DFT results

When Al8Cu4Lu (I4/mmm) is calculated with r2SCAN meta-GGA, the shear elastic modulus is 72.5 GPa, the E-modulus is 180 GPa, the Poisson's ratio ν is 0.24, the crystallographic density D_x is 5.58 g/cc, the hydrostatic bulk modulus is 116 GPa and the universal anisotropy index A^U is 0.05.